First-principles data

Crystal; Symmetry; Theory; Result
La4SnPS2; P2/m; r2SCAN+rVV10; "avg. Bader vol. (La) 23.4 Å^3; avg. Bader vol. (Sn) 40.1 Å^3; avg. Bader vol. (P) 33.5 Å^3; avg. Bader vol. (S) 30.3 Å^3"
Ba₂RhPd₃Sb₄; P4̄m2, no. 115; DFT (r2SCAN); "avg. Bader vol. (Ba) 25.8 Å^3; avg. Bader vol. (Rh) 22.2 Å^3; avg. Bader vol. (Pd) 22.2 Å^3; avg. Bader vol. (Sb) 25.7 Å^3"
Au₅In₆; C2/m, no. 12; DFT (r2SCAN); "avg. Bader vol. (Au) 26.8 Å^3; avg. Bader vol. (In) 22.6 Å^3"
C₆H₉ClN₂O₂; C2/c, no. 15; r2SCAN+rVV10; "avg. Bader vol. (C) 7.8 Å^3; avg. Bader vol. (H) 4.6 Å^3; avg. Bader vol. (O) 14.1 Å^3; avg. Bader vol. (N) 13.1 Å^3; avg. Bader vol. (Cl) 33.0 Å^3"
La₂PdPt₃P₄; P4̄m2, no. 115; DFT (r2SCAN); "avg. Bader vol. (La) 20.0 Å^3; avg. Bader vol. (Pd) 17.2 Å^3; avg. Bader vol. (Pt) 19.8 Å^3; avg. Bader vol. (P) 15.9 Å^3"
CaSc₂O₄; Pnma, no. 62; DFT (r2SCAN); "avg. Bader vol. (Ca) 11.3 Å^3; avg. Bader vol. (Sc) 8.3 Å^3; avg. Bader vol. (O) 13.5 Å^3"
NaCl-type YBi; -; r2SCAN+rVV10; "avg. Bader vol. (Y) 17.5 Å^3; avg. Bader vol. (Bi) 44.8 Å^3"
Mn2Rh9Pd; P4/mmm; DFT (r2SCAN); "avg. Bader vol. (Mn) 9.8 Å^3; avg. Bader vol. (Rh) 14.7 Å^3; avg. Bader vol. (Pd) 13.9 Å^3"
La₇BiBr₁₂; R3̄m, no. 166; r2SCAN+rVV10; "avg. Bader vol. (La) 24.0 Å^3; avg. Bader vol. (Bi) 48.3 Å^3; avg. Bader vol. (Br) 32.2 Å^3"
Na₂PtO₃; Fddd, no. 70; DFT (r2SCAN); "avg. Bader vol. (Na) 7.4 Å^3; avg. Bader vol. (Pt) 13.2 Å^3; avg. Bader vol. (O) 12.9 Å^3"
Mg₂RhPd; P4/mmm, no. 123; DFT (r2SCAN); "avg. Bader vol. (Mg) 5.3 Å^3; avg. Bader vol. (Rh) 25.2 Å^3; avg. Bader vol. (Pd) 24.8 Å^3"
HgAlICl4; C2/m; r2SCAN+rVV10; "avg. Bader vol. (Hg) 23.7 Å^3; avg. Bader vol. (Al) 4.6 Å^3; avg. Bader vol. (I) 45.9 Å^3; avg. Bader vol. (Cl) 33.9 Å^3"
NbSeS; P6̄m2, no. 187; r2SCAN+rVV10; "avg. Bader vol. (Nb) 13.3 Å^3; avg. Bader vol. (Se) 25.6 Å^3; avg. Bader vol. (S) 23.7 Å^3"
Zr₃Cu₂Au; P4mm, no. 99; DFT (r2SCAN); "avg. Bader vol. (Zr) 16.9 Å^3; avg. Bader vol. (Cu) 17.7 Å^3; avg. Bader vol. (Au) 22.1 Å^3"
MnV₅(PO₄)₆; P1, no. 1; r2SCAN+U; "avg. Bader vol. (Mn) 9.7 Å^3; avg. Bader vol. (V) 8.3 Å^3; avg. Bader vol. (P) 2.8 Å^3; avg. Bader vol. (O) 14.9 Å^3"
AgGa5Se8; P-42m; r2SCAN+rVV10; "avg. Bader vol. (Ag) 23.1 Å^3; avg. Bader vol. (Ga) 14.7 Å^3; avg. Bader vol. (Se) 30.8 Å^3"